Calculated properties

Nb2Co4Al3 [P-3m1] was studied in DFT-LDA (remark: doubtful), where its formation energy equals -0.37 eV/atom.
Ti$_4$MoIr$_3$ [No. 139] was studied in r2SCAN meta-GGA, where its plasma energy (a) equals 4.3 eV and its plasma energy (c) equals 3.1 eV.
Electron carriers in monoclinic FeRuTe₄ [P2/m] was studied in r²SCAN+SOC (remark: The undoped crystal's own electrons and holes change the coefficient by 10 μV/K or more up to 10¹⁹ per cm³ at 600 K and up to 10²⁰ at 900 K, and the second set's often at heavier doping and lower temperature too. Those values, of which some even have their sign reversed, hang on the gap, and on giving electrons and holes the same relaxation time. r2SCAN usually makes a gap too narrow), where its highest power factor over relaxation time (300 K) equals 17 ×10¹⁰ W/(m K² s), its highest power factor over relaxation time (600 K) equals 54 ×10¹⁰ W/(m K² s) and its highest power factor over relaxation time (900 K) equals 83 ×10¹⁰ W/(m K² s).
MnOF [No. 6] was studied in r²SCAN+U, where its spin polarisation of current equals 100 %.
Within r²SCAN with HSE06 band edges, La on Sr's site in Aurivillius-phase SrBi2Ta2O9 [Cmc21] (in the growth that favours it most) (remark: further charges may be stable) is found to have a formation energy with Fermi level in mid gap of -1.09 eV.
The (010) surface of TaSiC2 [Cm] (4.9 Å film) was studied in HSE06 hybrid DFT (remark: doubtful: it includes the strain energy of another functional's geometry), where its surface energy equals 2.00 J/m2.
K$_2$CuAuCl$_6$ [No. 139] was studied in HSE06 hybrid DFT, where its calculated band gap equals 1.23 eV.
The point defect Va$_{Te}$ in Nb$_3$Sb$_2$Te$_5$ [No. 217] (8c site (0.34, 0.34, 0.34)) was studied in r²SCAN with HSE06 band edges, where its transition level above valence band (-1/-2) equals 1.02 eV, its transition level below conduction band (-1/-2) equals 0.23 eV, its transition level above valence band (-2/-3) equals 1.23 eV and its transition level below conduction band (-2/-3) equals 0.02 eV.
Within r2SCAN meta-GGA, La$_3$Cu$_2$Al$_2$ [No. 71] is found to have an electrons per atom (filled shells, La 5d) of 2.3, a band centre from the Fermi level (filled shells, La 5d) of -1.71 eV, an electrons per atom (filled shells, La 4f) of 0.1, a band centre from the Fermi level (filled shells, La 4f) of -1.17 eV, an electrons per atom (filled shells, Cu 3d) of 9.7 and a band centre from the Fermi level (filled shells, Cu 3d) of -3.03 eV.
Cu4Au5Ga2 [C2/m] was studied in r2SCAN meta-GGA, where its states at the Fermi level per eV per atom of its element (Cu 3d) equals 0.097, its states at the Fermi level per eV per atom of its element (Au 5d) equals 0.088, its states at the Fermi level per eV per atom of its element (Ga 4s) equals 0.13 and its states at the Fermi level per eV per atom of its element (Ga 4p) equals 0.37.
Pd$_2$O$_3$ [No. 64] was studied in r2SCAN meta-GGA, where its density equals 7.88 g/cm³, its cohesive energy equals 3.81 eV/atom and its states at Fermi level equals 0.173 per eV per atom.
TiVSe4 [P2/m] was studied in r²SCAN+SOC, where its magnetic anisotropy constant equals 0.19 MJ/m³, its magnetic anisotropy energy equals 0.15 meV per magnetic atom and its spin magnetisation equals 0.11 T.